{"formula": "In2CuPSe2", "sg": "No. 119", "xc": "HSE", "net moment per formula unit [μB]": 0.00}
{"formula": "FeMoP", "sg": "No. 62", "xc": "r²SCAN", "total spin moment [μB per formula unit]": 0.00}
{"formula": "AlGa3P4", "sg": "No. 121", "xc": "r2SCANh", "total spin moment [μB/formula unit]": 0.00}
{"formula": "Al3Zn6Ce", "sg": "No. 191", "xc": "r²SCAN", "total magnetic moment per formula unit [μB]": 0.00}
{"formula": "GaMo3Si5", "sg": "No. 107", "xc": "r²SCAN", "total magnetic moment [μB per formula unit]": 0.00}
{"formula": "Ta2InSrO6", "sg": "No. 225", "xc": "r²SCAN", "magnetic moment per formula unit [μB]": 0.00}
{"formula": "Ni5AsSe2", "sg": "No. 139", "xc": "r2SCAN+rVV10", "magnetic moment [μB per formula unit]": 0.86}
{"formula": "CrLi5I8", "sg": "No. 65", "xc": "r2SCAN+U+rVV10", "magnetic moment per formula unit [μB]": 3.00}
{"formula": "K6Na8Mn2O9", "sg": "P-3", "xc": "r²SCAN", "remark": "another spin order may be lower", "net moment per formula unit [μB]": 10.0}
{"formula": "FeSe", "sg": "No. 194", "xc": "r²SCAN", "remark": "doubtful: it relaxed to a cell whose proportions differ from the given one's by over 8%; other calculations of this phase find no net moment", "magnetic moment per formula unit [μB]": 3.98}
{"formula": "BiRaCsTeO6", "sg": "No. 131", "xc": "r²SCAN", "total magnetic moment per formula unit [μB]": 0.00}
{"formula": "Sn4CoCs", "sg": "No. 140", "xc": "GGA-PBE", "total spin moment [μB/formula unit]": 0.00}
{"formula": "Ni3PtCo2Mn2", "sg": "No. 12", "xc": "WC", "remark": "not the ground state", "total magnetic moment per formula unit [μB]": 0.00}
{"formula": "RuHfK2O6", "sg": "No. 225", "xc": "LDA", "magnetic moment [μB per formula unit]": 0.00}
{"formula": "V2SrF12", "sg": "No. 15", "xc": "r2SCAN+U+rVV10", "net magnetic moment [μB per formula unit]": 0.00}
{"formula": "Ta2TiCa2RbCsO10", "sg": "No. 4", "xc": "r²SCAN", "net magnetic moment [μB per formula unit]": 0.00}
{"formula": "KCuZrSe3", "sg": "Cmcm", "xc": "r2SCAN+rVV10", "net magnetic moment [μB per formula unit]": 0.00}
{"formula": "Ti2CoH2", "sg": "I4/mmm", "xc": "r²SCAN", "remark": "another spin order may be lower", "net moment per formula unit [μB]": 1.00}
{"formula": "PdNa2C2", "sg": "No. 164", "xc": "HSEsol", "magnetic moment per formula unit [μB]": 0.00}
{"formula": "NpTl3Sb2Te6", "sg": "No. 12", "xc": "r2SCAN+rVV10", "net moment per formula unit [μB]": 0.00}
{"formula": "MnFr2I2Cl4", "sg": "No. 139", "xc": "optB88-vdW+U", "remark": "another spin order may be lower", "total spin moment [μB/formula unit]": 3.03}
{"formula": "Mo3TaO8", "sg": "No. 148", "xc": "PBEsol+SOC", "remark": "another spin order may be lower", "magnetic moment per formula unit [μB]": 6.77}
{"formula": "RbIO3", "sg": "No. 160", "xc": "HSE06+D3", "net moment [μB/formula unit]": 0.00}
{"formula": "InCd2CuSe4", "sg": "No. 121", "xc": "r2SCAN+rVV10", "total spin moment [μB per formula unit]": 0.00}